First-principles data

rock-salt ZrC by HISS+SOC -> unit cell volume 102.9 Å³, number of formula units Z 4